Computed values

tetragonal Y2PdCu3Ga4 (P-4m2) was studied in PBEsol+DMFT, where its largest lasting moment of a d shell in the paramagnet equals 0.018 μB, its largest instantaneous moment of a d shell equals 0.737 μB and its mass enhancement of the quasiparticles equals 1.003.
orthorhombic Nb3VMo4 (Pmmm) was studied in DFT (r2SCAN), where its elastic constant (C11) equals 383 GPa, its elastic constant (C12) equals 150 GPa, its elastic constant (C13) equals 147 GPa, its elastic constant (C22) equals 320 GPa, its elastic constant (C23) equals 210 GPa and its elastic constant (C33) equals 327 GPa.
Within r2SCAN+rVV10, hafnium aluminum tantalum oxide glass (Hf0.46Al0.44Ta0.1O1.83) (remark: a learned potential made the glass) is found to have a density of 6.997 g/cm³, a Young's modulus of 139 GPa, a mean coordination of the cations of 5.52, a mean bond length of 1.983 Å and a formation energy of -3.43 eV/atom.
monoclinic Sc2Ru3Si4 (C2/c) was studied in DFT (r2SCAN), where its resistivity times mean free path along worst axis equals 61.7 ×10⁻¹⁶ Ω m².